Crystal, Space group, Method, Remark, Result
tetragonal Ni29Al5P5, P4mm, DFT-r2SCAN, the magnetic order is undecided, net moment m per formula unit 3.14 μB
CsVAs2Te7, C2, DFT-PBE, another spin order may be lower, total spin moment 1.92 μB per formula unit
Na2CoF4, Pbam, DFT-r2SCAN, the magnetic order is undecided, total magnetic moment 0.00 μB per formula unit
monoclinic Mg(VO)2(PO4)2, P2_1/c, r2SCAN+U, -, magnetic moment per formula unit 0.00 μB
orthorhombic Ba3Sc2Cu6Cd2O5, Pmm2, DFT-r2SCAN, -, net moment m per formula unit 0.00 μB
tetragonal LaNi2S4, I4_1/a, DFT-HSE06, another spin order may be lower, net magnetic moment 1.00 μB per formula unit
LaBO3, Pnma, r2SCAN+rVV10, -, magnetic moment 0.00 μB/formula unit
trigonal ReMoS3Se, P3m1, MS2, another spin order may be lower, total spin moment per formula unit 0.57 μB